Computed values

vacancy-ordered double perovskite Rb₂PdCl₆ (3 3 1) (Fm-3m), 2 Cl termination above RbCl / r2SCAN+rVV10 / occupied surface-state energy relative to the VBM: 0.23 eV / direction-averaged surface stress (tensile positive): 0.0 N/m
La₃VO₆ (1 1 0) (Cmc2₁), O termination above La, O and V / r2SCAN+U / occupied surface-state energy relative to the VBM: 0.10 eV / depth of empty surface states below the conduction band minimum: 0.23 eV / direction-averaged surface stress (tensile positive): -0.1 N/m